Simulation summary

Calculations on Ag2GeTe3 [Imm2] with r2SCAN+rVV10 yield an optical dielectric constant (real part, 633 nm) of 6.8 and an ε_2 at 633 nm of 5.1.
With r2SCAN+rVV10, we obtain for Cr2SiSe5 [P2_1/m] a mass per unit volume of 4.88 g/cc and an atomisation energy per atom of 3.92 eV per atom.
With HSEsol, we obtain for AuIn26As26I [R3m] a mass per unit volume of 5.78 g/cc and an energy relative to competing phases of 26 meV atom⁻¹.
With r2SCAN+U and PBEsol+U, we obtain for W2ZnO6 [Cc] a static ε_r of 32.1.
Calculations on an Y dopant on a Si site in 3C-carborundum with HSE06 yield a zero-phonon energy for electron capture at a centre of charge 0 of 1.27 eV, a Franck–Condon shift for electron capture at charge 0 of 0.56 eV, a ⟨ħω⟩ (e⁻ capture, initial q = 0) of 75 meV, a Huang–Rhys factor (lower bound) for electron capture in the 0 charge state of 7.4, a classical barrier height E_b for radiationless electron capture at defect charge 0 of 0.22 eV and a luminescence band maximum for radiative capture of an electron by the defect with charge 0 of 0.71 eV.
With GW (G0W0 from HSE06), we obtain for ZnBa3Se4 [R-3c] (under uniaxial strain of +1.6% in the [0001] direction, other dimensions fixed) a calculated minimum direct band gap of 3.166 eV and a median photon energy of the optical transitions of 6.908 eV.
Calculations on V2Hf2SiGe [Cmcm] with PBEsol yield a formation enthalpy of -0.71 eV per atom.
Calculations on Pt2RhV [P4/mmm] with r2SCAN with spin–orbit coupling yield an orbital magnetic moment of vanadium with spins along c of -0.029 μ_B.
With r2SCAN, we obtain for Sr4PbO5 [C2/m] a calculated minimum direct band gap of 3.273 eV.
Calculations on LaCu2ScO2Se2 [P4mm] with HSE06 yield a calculated lowest direct bandgap of 2.05 eV and a calculated E_g (with SOC) of 1.79 eV.
With r2SCAN, we obtain for Ni2ThCeGe2 [P-3m1] a magnitude of the Ce spin magnetic moment with spin-orbit coupling of 0.45 μ_B.
Calculations on Na2CsSb [Fm-3m] with MACE-MPA-0 (machine-learned potential) yield an isotropic aggregate V_P of 2.474 km s⁻¹, a S-wave velocity of the polycrystalline material of 1.163 km s⁻¹ and a θ_D from elastic constants of 121.5 K.